Computed values

Task: estimate the DFT-r2SCAN result for SmPtAs (space group P6<sub>3</sub>/mmc).
Answer: unit cell volume (Z = 4) 251.8 Å³

Task: estimate the DFT-PBEsol result for Mg<sub>4</sub>SnTe<sub>4</sub>Se (space group Cm).
Answer: conventional cell volume 665.5 Å³ and number of formula units Z 2

Q: What does DFT-r2SCAN give for Eu2OsH6 (space group P63mc)?
A: The conventional cell volume (18 atoms) is 203.6 Å³ and the volume per atom is 11.31 Å³.

Task: estimate the MS2 result for hexagonal Al₆Pt₄Sm (space group P-6m2, No. 187).
Answer: unit cell volume (11 atoms) 182.1 Å³

Q: What does DFT-r2SCAN give for LaIrSiN (space group P4/nmm)?
A: The cell volume is 132.6 Å³ and the number of formula units Z is 2.

Task: estimate the DFT-PBEsol result for LaIrSbO<sub>6</sub> (space group P312).
Answer: volume of the conventional unit cell 124.7 Å³, number of formula units Z 1 and volume per atom 13.85 Å³

Task: estimate the MACE-MPA-0 (machine-learned potential) result for Zr<sub>2</sub>AlN<sub>3</sub> (space group Immm).
Answer: cell volume 133.5 Å³, number of formula units Z 2 and volume per atom 11.12 Å³

Q: What does MACE-MPA-0 (machine-learned potential) give for CsKY<sub>2</sub>Cd<sub>2</sub>N<sub>4</sub> (space group I-42m)?
A: The volume of the conventional unit cell is 491.5 Å³ and the number of formula units Z is 2.

Task: estimate the PW91 result for Rb<sub>3</sub>W (space group Fm-3m).
Answer: unit cell volume 707.4 Å³, number of atoms in the cell 16 and volume per atom 44.21 Å³

Q: What does r2SCAN+rVV10 give for luzonite-type In3GaAs4 (space group P-43m)?
A: The volume of the conventional unit cell is 213.1 Å³ and the number of formula units Z is 1.

Q: What does rev-vdW-DF2 give for PdSe5SF2 (space group P1)?
A: The unit cell volume (Z = 1) is 193.6 Å³ and the volume per atom is 21.51 Å³.

Q: What does DFT-r2SCAN give for Ba3In2O5Cl2 (space group I4/mmm)?
A: The conventional cell volume is 454.8 Å³, the number of atoms in the cell is 24 and the volume per atom is 18.95 Å³.

Q: What does DFT-r2SCAN give for BaZn (space group Pm-3m)?
A: The cell volume V is 67.93 Å³ and the number of atoms in the cell is 2.

Q: What does PBE+D3(BJ) give for HfTaS2Te2 (space group P2/m)?
A: The unit cell volume is 140.1 Å³ and the number of formula units Z is 1.

Task: estimate the MACE-MPA-0 (machine-learned potential) result for La2Cu2Ga (space group Immm) (remark: doubtful: it relaxed to a cell whose proportions differ from the given one's by over 8%).
Answer: conventional cell volume (10 atoms) 223.2 Å³ and volume per atom 22.32 Å³

Task: estimate the DFT-PBEsol result for Ag<sub>8</sub>Ge (space group I4/mmm).
Answer: unit cell volume 300.6 Å³ and number of formula units Z 2

Q: What does DFT-PBEsol give for HfW2MoO8 (space group P2/m)?
A: The volume of the unit cell is 137.2 Å³ and the number of atoms in the cell is 12.

Task: estimate the DFT-r2SCAN result for Lu<sub>12</sub>Ni<sub>2</sub>Sn<sub>3</sub> (space group I4/mmm).
Answer: cell volume V (Z = 2) 856.1 Å³

Task: estimate the DFT-r2SCAN result for Ag<sub>16</sub>Mg<sub>7</sub>CdO<sub>32</sub> (space group I-4).
Answer: volume of the unit cell 1295 Å³ and number of formula units Z 2

Task: estimate the DFT-r2SCAN result for LuYO<sub>2</sub>Br<sub>2</sub> (space group Pmma).
Answer: cell volume V (Z = 2) 248.8 Å³

Q: What does r2SCAN+rVV10 give for Rh2WO7 (space group P21)?
A: The unit cell volume is 431.6 Å³ and the number of formula units Z is 4.

Q: What does LAK give for Ti<sub>2</sub>Ag (space group I4/mmm)?
A: The cell volume V (6 atoms) is 108.5 Å³.

Q: What does DFT-PBE give for AuCu (space group P-6m2)?
A: The unit cell volume is 30.68 Å³ and the number of atoms in the cell is 2.

Q: What does DFT-r2SCAN give for lutetium orthoaluminate (space group P2<sub>1</sub>/m)?
A: The unit-cell volume is 129.6 Å³ and the number of formula units Z is 2.

Q: What does DFT-r2SCAN give for MgAlCH (space group P4/mmm)?
A: The unit cell volume is 39.17 Å³, the number of formula units Z is 1 and the volume per atom is 9.792 Å³.

Task: estimate the DFT-r2SCAN result for VMoAs<sub>2</sub> (space group Pmc2<sub>1</sub>).
Answer: unit-cell volume (8 atoms) 127.8 Å³

Q: What does DFT-PBE give for GeHf3O8 (space group Cmmm)?
A: The volume of the unit cell (Z = 2) is 287.0 Å³ and the volume per atom is 11.96 Å³.

Task: estimate the DFT-r2SCAN result for RbAg<sub>2</sub>Se<sub>2</sub> (space group Cm).
Answer: unit cell volume 567.8 Å³ and number of atoms in the cell 20

Task: estimate the DFT-HSE06 result for In<sub>2</sub>GaP<sub>2</sub>As (space group Cm).
Answer: cell volume 296.0 Å³, number of formula units Z 2 and volume per atom 24.67 Å³

Q: What does r2SCAN+rVV10 give for sodium metagallate (space group Pna2<sub>1</sub>)?
A: The unit cell volume (16 atoms) is 206.9 Å³.

Task: estimate the r2SCAN+rVV10 result for MnSb<sub>2</sub>F<sub>12</sub> (space group P-1).
Answer: volume of the conventional unit cell (Z = 1) 196.1 Å³ and volume per atom 13.07 Å³

Task: estimate the PET-OMAD-S (machine-learned potential) result for 3C-carborundum (space group F-43m).
Answer: unit cell volume (8 atoms) 82.77 Å³